* tetragonal Sc$_2$Hf$_5$ZrN$_8$ [I4/mmm]: PET-OMat-S (machine-learned potential) volume of the unit cell 372.8 Å³, number of atoms in the cell 32